Computed values

LiMnF3 (R3c); r2SCAN+U, at 0 K, by one route; spontaneous electric polarisation (Ps): 40.1 μC cm⁻²